Simulation summary

| compound | space group | theory | result |
|---|---|---|---|
| MoGa<sub>2</sub>O<sub>6</sub> | P4<sub>2</sub>/mnm | r2SCAN+U+rVV10 | unit cell volume (Z = 2) 184.3 Å³ |
| Ga<sub>2</sub>Pt<sub>8</sub>Cr | C2/m | r²SCAN | unit cell volume 330.2 Å³; number of formula units Z 2 |
| HgCdSnS4 | I-4 | r2SCAN+rVV10 | unit cell volume (Z = 2) 350.1 Å³ |
| Al<sub>3</sub>InP<sub>2</sub>As<sub>2</sub> | Amm2 | HSE06 | unit cell volume (16 atoms) 365.8 Å³ |
| GeSi<sub>5</sub>C<sub>6</sub> | P31m | PET-OMat-S (machine-learned potential) | unit cell volume (12 atoms) 129.2 Å³ |
| Ac4Co3WO12 | P21/c | r2SCAN+U | unit cell volume 537.6 Å³; number of atoms in the cell 40 |
| 2H-Si | - | PBE | unit cell volume 81.58 Å³; number of atoms in the cell 4; volume per atom 20.39 Å³ |
| ZrWN2 | P-6 | PBE | unit cell volume 142.5 Å³; number of formula units Z 3 |
| Al<sub>2</sub>NiZn<sub>2</sub>F<sub>14</sub> | P-3 | r2SCAN+rVV10 | unit cell volume (19 atoms) 233.5 Å³; volume per atom 12.29 Å³ |
| Pd3Sn | P-6m2 | SevenNet-0 (machine-learned potential) | unit cell volume (4 atoms) 70.31 Å³ |
| TiSeTe | P-6m2 | PBE+D3(BJ) | unit cell volume (Z = 2) 139.7 Å³; volume per atom 23.28 Å³ |
| CoFe<sub>2</sub>Mn<sub>2</sub> | Fmmm | MEAM (force field) | unit cell volume (20 atoms) 234.3 Å³ |
| NiPd4In | C2/m | r²SCAN | unit cell volume 180.6 Å³; number of atoms in the cell 12; volume per atom 15.05 Å³ |
| KVO(BO3) | P-6 | r²SCAN | unit cell volume (7 atoms) 87.29 Å³ |
| Pt2SSeTe2 | P3m1 | optB88-vdW | unit cell volume 137.1 Å³; number of atoms in the cell 6 |
| AgRb<sub>5</sub>Te<sub>3</sub> | P-62m | PBEsol | unit cell volume 425.9 Å³; number of formula units Z 1; volume per atom 47.32 Å³ |